DFT results

Calculations on SrLa2Te4 (I-42d, no. 122) with QSGW with the vertex yield a band gap by QSGW with the vertex of 2.20 eV and a least direct gap by QSGW with the vertex of 2.22 eV.